First-principles data

Formula; Space group; System; Method; Remark; Result
SrIr₂Al₃; Cmcm; -; r2SCAN meta-GGA; -; states at Fermi level with spin-orbit coupling 0.40 per eV per atom
Al₈NP₇; P-4m2; at 6 GPa; AM05; -; computed band gap 0.69 eV
Pr2ZrS5; Pnma; at 600 K; r2SCAN meta-GGA; -; "median free path (heat carriers) 16 nm; median speed (heat carriers) 2.6 km/s; median lifetime (heat carriers) 5.3 ps"
TiPd2In; Fm-3m; -; HISS; without LO-TO splitting; highest zone-center phonon 199 cm-1
SrB₂NbO₆; R-3; -; PBEsol+DMFT; -; "largest lasting moment of a d shell in the paramagnet 0.911 μB; largest instantaneous moment of a d shell 1.477 μB"
KAgSc₂Br₈; P2/m; -; r2SCAN+rVV10; -; "electron density of states mass 7.7 m_e; effective density of conduction states at 300 K 5.3e+20 per cm³; distance to the next conduction band 0.42 eV; hole mass 1.6 m_e; hole density of states mass 2.5 m_e; effective density of valence states at 300 K 1e+20 per cm³"
V₆MoIr; Amm2; -; r2SCAN meta-GGA; -; resistivity times mean free path along worst axis 10.8 ×10⁻¹⁶ Ω m²
Sr₂SiGeH₁₂; R-3m; -1.2% (0001) biaxial strain; HSE06 hybrid DFT; -; "lattice constant a 6.601 Å; lattice constant c 12.54 Å; density 3.033 g/cm³; mean distance to the nearest neighbour 1.735 Å; shortest distance from Si to its first shell of neighbours 1.590 Å; longest distance from Si to its first shell of neighbours 1.590 Å"
Hf₄AuC₂Bi; P-6m2; -; r2SCAN meta-GGA; -; bulk modulus 152 GPa
NbB₂(10-11) (P6/mmm) with a TaNi₃(010) (Pmmn) overlayer; -; -; r2SCAN+rVV10; -; "work of separation 4.28 J/m²; shortest distance across 1.96 Å; contact potential 0.303 eV"
Ca7Mg2N6; C2/m; -; r2SCAN meta-GGA; -; "vibrational free energy (50 K) 54 meV/atom; vibrational free energy (100 K) 52 meV/atom; vibrational free energy (200 K) 42 meV/atom; vibrational free energy (298 K) 24 meV/atom; vibrational free energy (600 K) -71 meV/atom; vibrational free energy (1000 K) -255 meV/atom"
Fr₃Cs₃H₂F₄; C2/m; -; PET-MAD-S 1.6 (machine-learned potential); -; "transverse speed of sound in a polycrystal 1.375 km/s; elastic Debye temperature 146.7 K"